First-principles data

Within HSE06+SOC, holes in rhombohedral Ca2SeS (R-3m) is found to have a highest power factor over relaxation time (300 K) of 4.9 ×10¹⁰ W/(m K² s), a highest power factor over relaxation time (600 K) of 15 ×10¹⁰ W/(m K² s) and a highest power factor over relaxation time (900 K) of 30 ×10¹⁰ W/(m K² s). beta-Ni2As2O7 (C2/m) was studied in r2SCAN+U, where its gap slope with pressure equals 23.5 meV/GPa, its calculated gap slope with log volume equals -3.07 eV, its calculated least direct gap slope with log volume equals -3.77 eV, its log moment slope with log volume equals 0.05 and its hydrostatic bulk modulus equals 131 GPa. trigonal BaCd2Cl6 (P-31m) was studied in r2SCAN meta-GGA, where its net moment equals 0.00 μB/atom. Within PET-OMAD-S+D3(BJ) (machine-learned potential), monoclinic Zn6TeS4Se (Cm) is found to have a bulk modulus of 74 GPa. orthorhombic LaYO3(100) deposited on hexagonal WN(10-10) was studied in r2SCAN+rVV10 (remark: this method missed its lab check), where its static permittivity of the film's bulk crystal along the normal equals 27.6 and its electronic permittivity of the film's bulk crystal along the normal equals 4.32. Within r2SCAN+rVV10, monoclinic Sb2C4O5F12 (C2/c) is found to have a nearest neighbours (C–O) of 1.25 Å, a nearest neighbours (C–F) of 1.32 Å, a nearest neighbours (Sb–F) of 1.85 Å and a nearest neighbours (Sb–O) of 1.91 Å. Within r2SCAN+rVV10 and r2SCAN, CdZn4Te5 (P3m1) is found to have a largest shear thickness coupling k2 of 0.2 %, a largest clamped film e31f of 0.08 C/m² and a largest harvesting figure of 0.07 GPa. Within r2SCAN meta-GGA, rhombohedral BaCa2(PO4)2 (R-3) is found to have a quadrupole coupling size (Ca) of 0.998 MHz, a highest NQR line (Ca) of 0.214 MHz, a field gradient Vzz (P) of -1.26 ×10²¹ V/m² and a field gradient's asymmetry (P) of 0.00. triclinic C12H16Cl4N2O6Pt (P-1) (at a pressure of 4 GPa) was studied in EV93 (remark: doubtful), where its hole mass (harmonic mean over directions) equals 6.914 m_e. Within r2SCAN meta-GGA, cubic FrCrN2 (Fd-3m) is found to have a mean field temperature of 1590 K and a Curie Weiss temperature of 1590 K. Within r2SCAN meta-GGA, monoclinic InRuO4 (P21/c) is found to have a distance to the next valence band of its spin of 0.00 eV. Within SevenNet-l3i5 (machine-learned potential), monoclinic MgSnHg2S4 (Cm) is found to have a lowest optical phonon at the zone centre (negative if imaginary) of 24.98 cm⁻¹. Hf6IrSb2 (P-62m) was studied in r2SCAN meta-GGA, where its permittivity at 633 nm (ε1) equals 1.4 and its permittivity at 633 nm (ε2) equals 24. rhombohedral As2Ge3S3Te3 (R3m) was studied in r2SCAN+rVV10, where its calculated band gap equals 0.00 eV. Within r2SCAN meta-GGA, orthorhombic BaTm2ZnO5 (Pnma) is found to have an electron mass (along b) of 0.65 m_e, an electron mass (along c) of 0.88 m_e and an electron mass (along a) of 1.3 m_e. Within r2SCAN meta-GGA, hexagonal YCo3Cu2 (P6/mmm) is found to have a mean Bader basin volume (Y) of 14.4 Å³, a mean Bader basin volume (Co) of 14.3 Å³ and a mean Bader basin volume (Cu) of 13.5 Å³.